Calculated properties

We ran SevenNet-0 (machine-learned potential) on rhombohedral Li2NbO6Sb in R-3, rhombohedral and found that its lowest Γ-point phonon frequency excluding acoustic modes (imaginary reported as negative) is 129.6 cm⁻¹.
When CsHg2VCl8 in P-1 is calculated with HSE, the theoretical minimum direct band gap is 3.01 eV and the theoretical band gap with SOC is 3.01 eV.
When monoclinic AsCl5 in C2/m, monoclinic (at 2 GPa) is calculated with evGW0@r²SCAN, the theoretical band gap E_g is 3.33 eV.
We ran r²SCAN on monoclinic Li3Pu2S6Y in C2/m, monoclinic and found that its average volume per atom is 21.2 Å3/atom.
We ran GGA-PBEsol on tetragonal GeMgRb2Te4 in I-42m, tetragonal (-0.8% biaxial strain in the (100) plane) (remark: doubtful) and found that its orientationally averaged electronic relative permittivity ε_r,∞ is 7.161 and its directionally averaged long-wavelength refractive index is 2.676.
When melt-quenched amorphous (TiO2)0.541(ZrO2)0.378(Ta2O5)0.081 is calculated with r²SCAN+rVV10 (remark: a learned potential made the glass), the density is 5.30 g cm⁻³.
When tetragonal Ir8Rh in I4/mmm, tetragonal is calculated with r²SCAN, the interband imaginary permittivity ε″ at 3 eV is 17 and the interband imaginary permittivity ε″ at 5 eV is 5.4.
We ran r²SCAN on orthorhombic Ag5Se4Y in Immm, orthorhombic and found that its valence-band separation E_v1 − E_v2 is 0.29 eV.
We ran r²SCAN+rVV10 on CoSi (111) [P213] grown on K3Bi (0001) [P63/mmc] and found that its shortest distance across the interface is 2.66 angstrom and its potential step due to the interface dipole is 3.45 eV.
We ran r²SCAN on hexagonal Ge3Si2Sr3Zn in P-62m, hexagonal and found that its average DOS within approximately ±0.2 eV of the Fermi level is 0.313 states/eV per atom.
We ran r²SCAN+rVV10 on trigonal Cu2Pd3Te4 in P-3m1, trigonal and found that its average volume per atom is 20.7 Å3/atom.
We ran r²SCAN on tetragonal H5LaNaRh in P4/nmm, tetragonal and found that its average electron effective mass is 1.40 m_0.
We ran HSE on triclinic KS3Te in P-1, triclinic and found that its theoretical minimum direct band gap is 2.19 eV, its theoretical band gap with SOC is 2.09 eV and its theoretical spin-orbit-corrected direct band-gap energy is 2.16 eV.
We ran r²SCAN+U+rVV10 on Rb3Ti2Br9 in Cmc21 and found that its density is 4.02 g cm⁻³.
We ran HSE on Mg2InWO6 in P1 and found that its theoretical band gap E_g is 1.34 eV.
When monoclinic CrNaS4Ti in Cm, monoclinic (at 2.5 GPa) is calculated with LDA, the net spin moment is 0.43 μB/atom.